Calculated properties

Formula	Symmetry	System	experiment	Method	Remark	CBM effective mass [m0]
Pb₄ZnSe₅	R3̄m	-	-	r²SCAN	-	0.21
K₂SeBr₆	Fm3̄m	-	-	r2SCAN+rVV10	-	0.35
Ag₂MgSiS₄	I4̄2m	-	-	HSE06 with spin-orbit coupling where it matters, over all directions	-	0.26
BaTe2	C2/c	-	-	r2SCAN+rVV10	-	0.15
Ba₄InSbO₈	Cmmm	-	-	r²SCAN	-	0.43
LiPb₂YTe₄	P2/m	-	-	r2SCAN+rVV10	-	0.59
NbRhPb	F-43m	-	-	GGA-PBEsol	-	0.21
BiRuO₄	Cmcm	-	-	r²SCAN	-	2.10
MgZn₄S₃Te₂	Imm2	-	-	TASK	-	0.24
Cr(Se2O5)(HSeO3)	Pnma	-	-	r2SCAN+U	-	3.20
MnInGaO₄	Imma	-	-	r2SCAN+U	-	0.26
In₃BP₄	Pmm2	-	-	MGGAC	doubtful	0.32
HgS	P3m1	-	HgS (zinc blende, F-43m): electron mass 0.05 m_e	HSE06	-	0.04
Mg₅ZnSSe₅	R3	-	-	HSE06	-	0.20
CdAl₄As₄Se	R3m	-	-	GGA-PBEsol	doubtful	0.10
WMoTe2Se2	P3m1	-	-	r2SCAN+rVV10	-	0.71
Ce₃AmZr₄O₁₄	R3̄m	-	-	r2SCAN+U	-	17.00
Cs₂PaUS₆	Fm3̄m	-	-	r2SCAN+rVV10	-	2.80
La₂CdGeO₆	R3̄	-	-	r²SCAN	-	0.55
BaMnBiF	P4/nmm	-	-	r2SCAN+rVV10	-	1.70
Cu2TiBr6	R-3	-	-	HSE06	doubtful	2.09
ZnCrP2O7	P21/c	-	-	r2SCAN+U	-	18.00
Yb₆IrO₁₂	R3̄	-	-	r²SCAN	-	6.30
Rb2PtTeSe	Imm2	-	-	r2SCAN+rVV10	-	0.56
NH₄BH₄	Pma2	-	-	r2SCAN+rVV10	-	0.56
HgBF4	C2/m	-	-	r2SCAN+rVV10	-	0.96
NaSnN	P63mc	-	-	r2SCAN+rVV10	-	0.23
BaSrHfS₄	Cmmm	(001) in-plane biaxial strain of -0.5%	-	r2SCAN+SOC	doubtful	0.27
Pb₂ZnO₃	Immm	-	-	r2SCAN+rVV10	-	0.22
GeSn2SiO8	Cmm2	-	-	LDA	-	0.24
Ta3TeI4Cl3	P3m1	-	-	r2SCAN+rVV10	-	2.10
Ca₂TmBiO₆	R3	-	-	r²SCAN	-	0.67